## In₃ScO₄Cl₂Br₂ (Fmm2, No. 42)
MACE-MPA-0+D3(BJ) (machine-learned potential) results
conventional cell volume (Z = 4): 1005 Å³

## Cr₂MnTe₄ (Fd3̄m, No. 227)
r2SCAN+rVV10 results
conventional cell volume: 1507 Å³
number of formula units Z: 8

## Ca(O2)2 (P2/m)
r2SCAN+rVV10 results
conventional cell volume: 66.50 Å³
number of atoms in the cell: 5
volume per atom: 13.30 Å³

## GeHf₃O₈ (P2/m, No. 10)
DFT (PBE) results
conventional cell volume (24 atoms): 287.8 Å³

## La₂SrO₄ (Pnma, No. 62)
r2SCAN meta-GGA results
conventional cell volume: 466.8 Å³
number of formula units Z: 4

## Sr₅C₂Te (Cm, No. 8)
r2SCAN meta-GGA results
conventional cell volume: 1838 Å³
number of atoms in the cell: 48

## ordered Mg₀.₅Zn₀.₅O (Cm, No. 8)
DFT-LDA results
conventional cell volume (16 atoms): 184.2 Å³
volume per atom: 11.51 Å³

## In2Ga2AlAs5 (R3m)
CAM-B3LYP+SOC results
conventional cell volume (hexagonal axes): 749.1 Å³
number of formula units Z: 3

## AgCoRb₂H₆ (P3̄m1, No. 164)
r2SCAN meta-GGA results
conventional cell volume: 151.4 Å³
number of formula units Z: 1

## Sb₂STe₂ (R3̄m, No. 166)
rVV10 results
conventional cell volume (hexagonal axes): 464.6 Å³
number of atoms in the cell: 15
volume per atom: 30.97 Å³

## Y16Mo15O48Se (P-1)
r2SCAN+U results
conventional cell volume: 996.0 Å³
number of formula units Z: 1

## HfGe (Pnma, No. 62)
DFT (PBEsol) results
conventional cell volume (Z = 4): 142.5 Å³
volume per atom: 17.81 Å³

## AlNi₂Ti (Fm3̄m, No. 225)
SOGGA results
conventional cell volume: 196.7 Å³
number of atoms in the cell: 16
volume per atom: 12.29 Å³

## RhBaO₆Br (P312, No. 149)
r2SCAN meta-GGA results
conventional cell volume: 131.1 Å³
number of formula units Z: 1

## Sb₂SSeTe (R3m, No. 160)
PBE+D3(BJ) results
conventional cell volume (hexagonal axes, Z = 3): 402.2 Å³

## Co₃ZrB (Pm3̄m, No. 221)
HSE12s results
conventional cell volume: 54.69 Å³
number of formula units Z: 1